Calculations on Hg₄SSe₂Te in Pmm2, orthorhombic with SCAN+rVV10 (remark: doubtful: it includes the strain energy of another functional's geometry) yield an energy relative to the P-4m2 order of 2.369 meV/atom.